Formula; Space group; System; measured; Theory; Remark; Result
LiCuCO3; P2_1/c, no. 14; zinc on the lithium site; -; r2SCAN with HSE06 band edges; -; "transition level above valence band (+1/-1) 2.13 eV; transition level below conduction band (+1/-1) 1.43 eV; transition level above valence band (-1/-3) 2.64 eV; transition level below conduction band (-1/-3) 0.92 eV"
Ba4TiIr2O12(0001) surface; P6_3mc, no. 186; -; -; r²SCAN; may be polar; surface energy 0.7 J/m2
PbCrPa2O8; Cmmm; -; -; r²SCAN; -; net moment 0.0 μB/atom
CuReO4; P3_121, no. 152; -; CuReO4 (phase not stated): density = 5.7 g/cm³; r²SCAN; -; "density 5.15 g/cm³; energy above competing phases 26 meV/atom; cohesive energy 5.16 eV/atom"
Mg5Rh4Ir; P4/mmm, no. 123; -; -; r²SCAN; -; "shear modulus 67.9 GPa; Young's modulus 174 GPa; Poisson ratio 0.28; density 8.16 g/cm³; hydrostatic bulk modulus 134 GPa; universal anisotropy index 0.34"
MgPb2Se3; P-3m1, no. 164; (0001) in-plane biaxial strain of -2.4%; -; GGA-PBEsol; -; lowest optical phonon at the zone centre (negative if imaginary) 50.96 cm⁻¹
CuAlO2(01-12) [R-3m] covered by Au(100) [Fm-3m]; -; -; -; r2SCAN+rVV10; this method failed a lab check: work of separation; work of separation 1.06 J/m²
Cd2Zn3SeTe4; R3m; -; -; r²SCAN; -; energy of formation -0.6 eV/atom
β-NaFeO2-type MgSiN2; -; nitrogen vacancy, position 4a, x/a = 0.11, y/b = 0.16, z/c = 0.42; -; HSE06; -; "transition level above valence band (0/-1) 4.19 eV; transition level below conduction band (0/-1) 1.34 eV; transition level above valence band (-1/-2) 5.52 eV; transition level below conduction band (-1/-2) 0.01 eV"
LaAlTe2; Pm, no. 6; hole-type charge carriers; -; HSE06 + SOC; -; "highest power factor over relaxation time (300 K) 4.4 ×10¹⁰ W/(m K² s); highest power factor over relaxation time (600 K) 18 ×10¹⁰ W/(m K² s); highest power factor over relaxation time (900 K) 37 ×10¹⁰ W/(m K² s)"
PdGeTe4; P2/m, no. 10; -; -; r2SCAN+rVV10; -; "elastic constant (C11) 81.2 GPa; elastic constant (C12) 51.6 GPa; elastic constant (C13) 49.7 GPa; elastic constant (C22) 115 GPa; elastic constant (C23) 40.5 GPa; elastic constant (C33) 113 GPa"
Sr2Mg4Sn3Ge; P-4m2, no. 115; -; -; r²SCAN; -; "nearest neighbours (Mg–Sn) 2.76 Å; nearest neighbours (Mg–Ge) 2.82 Å; nearest neighbours (Sr–Mg) 3.61 Å"
KNbB2O6; Pmn2_1, no. 31; -; -; r²SCAN; -; energy of formation -2.7 eV/atom
ScIr3Al2; P4/mmm; -; -; r²SCAN; -; "field gradient Vzz (Sc) 0.56 ×10²¹ V/m²; field gradient's asymmetry (Sc) 0.00; quadrupole coupling size (Sc) 3.00 MHz; highest NQR line (Sc) 0.644 MHz; field gradient Vzz (Al) -0.44 ×10²¹ V/m²; field gradient's asymmetry (Al) 0.00"
ZnAl2GeN4; I-42m, no. 121; titanium on the aluminum site; -; the study of a defect in HSE06 (with r2SCAN's lattice and size correction); -; "defect's donor level by HSE06, below the conduction-band bottom 1.06 eV; defect's deepest level by HSE06, from the nearer band edge 1.06 eV"
La2AgO; Cmcm, no. 63; -; -; r²SCAN; -; "field gradient Vzz (Ag) -10.6 ×10²¹ V/m²; field gradient's asymmetry (Ag) 0.48; field gradient Vzz (O) 0.76 ×10²¹ V/m²; field gradient's asymmetry (O) 0.90; quadrupole coupling size (O) 0.471 MHz; highest NQR line (O) 0.127 MHz"